Simulation summary

* Ni$_{12}$Si$_{3}$Sb (Im-3m, no. 229): PBEsol magnetic moment 0.00 μB/formula unit
* Ni4Ag3 (I4/mmm): LDA (remark: another spin order may be lower) magnetic moment 1.87 μB/formula unit